Calculated properties

## MgHf2Ga2 in P4/mbm
r²SCAN results
Hf quadrupolar coupling magnitude: 1214 MHz
highest-frequency Hf NQR line: 248 MHz
Vzz(Ga): -2.27 ×10²¹ V/m²
ηQ(Ga): 0.42
Ga quadrupolar coupling magnitude: 9.37 MHz
highest-frequency Ga NQR line: 4.82 MHz

## RbK2LiH4 in Cmcm
r²SCAN results
K quadrupolar coupling magnitude: 1.36 MHz
highest-frequency K NQR line: 0.781 MHz
Vzz(Li): -0.129 ×10²¹ V/m²
ηQ(Li): 0.03
Li quadrupolar coupling magnitude: 0.125 MHz
highest-frequency Li NQR line: 0.062 MHz

## MgCoAl5 in P4/mmm
r²SCAN results
Co quadrupolar coupling magnitude: 18.1 MHz
highest-frequency Co NQR line: 3.87 MHz

## Mn2IrGe in P4/mmm
r²SCAN results
Ge quadrupolar coupling magnitude: 11.7 MHz
highest-frequency Ge NQR line: 1.96 MHz

## BaSrAg2Bi2 in P-3m1
r²SCAN+rVV10 results
Sr quadrupolar coupling magnitude: 3.18 MHz
highest-frequency Sr NQR line: 0.530 MHz
Vzz(Ag): 14.1 ×10²¹ V/m²
ηQ(Ag): 0.00
Vzz(Bi): -32.6 ×10²¹ V/m²
ηQ(Bi): 0.00

## colquiriite-type lithium strontium aluminum fluoride
r²SCAN results
Sr quadrupolar coupling magnitude: 32.5 MHz
highest-frequency Sr NQR line: 5.41 MHz
Vzz(Al): 0.009 ×10²¹ V/m²
ηQ(Al): 0.00
Al quadrupolar coupling magnitude: 0.030 MHz
highest-frequency Al NQR line: 0.009 MHz

## CsMo3I3Cl4 in P-31c
r²SCAN+U+rVV10 results
I quadrupolar coupling magnitude: 540 MHz
highest-frequency I NQR line: 161 MHz

## CsCoC4O4 in I-4
r²SCAN results
O quadrupolar coupling magnitude: 0.122 MHz
highest-frequency O NQR line: 0.036 MHz

## LiMgIrCl6 in P-31c
r²SCAN results
Mg quadrupolar coupling magnitude: 1.45 MHz
highest-frequency Mg NQR line: 0.434 MHz
Vzz(Cl): 18.2 ×10²¹ V/m²
ηQ(Cl): 0.63
Cl quadrupolar coupling magnitude: 35.9 MHz
highest-frequency Cl NQR line: 19.1 MHz

## NbRuPtZn in I-4m2
r²SCAN results
Ru quadrupolar coupling magnitude: 33.2 MHz
highest-frequency Ru NQR line: 9.96 MHz
Vzz(Zn): -0.05 ×10²¹ V/m²
ηQ(Zn): 0.00

## ZrAuB in Cmcm
r²SCAN results
B quadrupolar coupling magnitude: 0.570 MHz
highest-frequency B NQR line: 0.290 MHz

## La2BiAs3 in Imm2
r²SCAN+rVV10 results
Bi quadrupolar coupling magnitude: 270 MHz
highest-frequency Bi NQR line: 44.6 MHz

## SrCuAu2 in R-3m
r²SCAN results
Cu quadrupolar coupling magnitude: 18.5 MHz
highest-frequency Cu NQR line: 9.27 MHz

## TiNbNi6 in P-6m2
r²SCAN results
Nb quadrupolar coupling magnitude: 44.8 MHz
highest-frequency Nb NQR line: 7.47 MHz

## Mg2Pt4AlSi3 in P-4m2
r²SCAN results
Al quadrupolar coupling magnitude: 4.23 MHz
highest-frequency Al NQR line: 1.27 MHz

## Sr2ScZrO6 in P21/c
r²SCAN results
Sc quadrupolar coupling magnitude: 2.39 MHz
highest-frequency Sc NQR line: 0.500 MHz
Vzz(Zr): 1.32 ×10²¹ V/m²
ηQ(Zr): 0.08
Zr quadrupolar coupling magnitude: 5.63 MHz
highest-frequency Zr NQR line: 1.69 MHz

## Rb2Cu2NpTe4 in C2/m
r²SCAN+rVV10 results
Cu quadrupolar coupling magnitude: 6.42 MHz
highest-frequency Cu NQR line: 3.46 MHz

## La2Rh4Bi3Sb in P-4m2
r²SCAN results
Sb quadrupolar coupling magnitude: 159 MHz
highest-frequency Sb NQR line: 47.7 MHz

## MnCoP in Pnma
r²SCAN results
Co quadrupolar coupling magnitude: 8.81 MHz
highest-frequency Co NQR line: 1.88 MHz
Vzz(P): 1.49 ×10²¹ V/m²
ηQ(P): 0.81

## Sr2Au4Zn3In in P-4m2
r²SCAN results
In quadrupolar coupling magnitude: 68.5 MHz
highest-frequency In NQR line: 11.4 MHz

## BaPt3Ga4 in P4/mmm
r²SCAN results
Ga quadrupolar coupling magnitude: 9.60 MHz
highest-frequency Ga NQR line: 4.95 MHz

## CaMg2I6 in C2/m
r²SCAN+rVV10 results
Mg quadrupolar coupling magnitude: 0.467 MHz
highest-frequency Mg NQR line: 0.130 MHz

## strontium chromate(VI) in Cmcm
r²SCAN results
Cr quadrupolar coupling magnitude: 2.56 MHz
highest-frequency Cr NQR line: 1.32 MHz

## LaCuGe in P-6m2
r²SCAN results
Cu quadrupolar coupling magnitude: 50.0 MHz
highest-frequency Cu NQR line: 25.0 MHz
Vzz(Ge): -1.26 ×10²¹ V/m²
ηQ(Ge): 0.00
Ge quadrupolar coupling magnitude: 5.97 MHz
highest-frequency Ge NQR line: 0.995 MHz